Simulation summary

1. Ga2PdPtCa in P4/nmm, No. 129: r²SCAN cell volume (10 atoms) 186.4 Å³